tetragonal Gd1 Mn2 Si2 (I4/mmm, #139), ε_biax = +1.6% in the (001) plane by optPBE-vdW -> density of states within about 0.2 eV of the Fermi level 0.600 states/eV per atom, spin polarisation near the Fermi level -23.99 %, largest spin moment on one atom 6.745 μB, energy relative to the unstrained cell 5.145 meV/atom, mean in-plane stress, positive in tension 3.317 GPa
LaIrRhAs2 (P4/nmm), (100) surface, 4.3 Å film by rev-vdW-DF2 -> density of states within about 0.2 eV of the Fermi level 0.442 states/eV per atom
tetragonal C2 N1 Ti3 (I4/mmm, #139) by HSE06 -> density of states within about 0.2 eV of the Fermi level 0.189 states/eV per atom, shear modulus (Hill average) 230.4 GPa, Young's modulus (Hill average) 546.9 GPa, elastic constant C11 591.8 GPa, elastic constant C12 139.7 GPa, elastic constant C13 140.2 GPa
orthorhombic Pd2 Ta1 (Immm, #71), ε_biax = -2.25% in the (100) plane by r2SCAN -> density of states within about 0.2 eV of the Fermi level 0.541 states/eV per atom, mean Fermi velocity 5.023 10⁵ m/s, energy relative to the unstrained cell 13.24 meV/atom, mean in-plane stress, positive in tension -5.455 GPa